Q: What does PBEsol give for LuYAu6 in R-3m?
A: The cell volume (hexagonal axes) is 460.7 Å³, the number of atoms in the cell is 24 and the volume per atom is 19.19 Å³.

Q: What does rev-vdW-DF2 give for ZrRu2In in Fm-3m?
A: The conventional cell volume is 272.7 Å³ and the number of atoms in the cell is 16.

Q: What does PBE give for B32 LiIn?
A: The unit cell volume (Z = 8) is 324.8 Å³.

Task: estimate the GFN1-xTB (tight binding) result for silicon carbide (SiC) in P3m1.
Answer: conventional cell volume (Z = 3) 69.25 Å³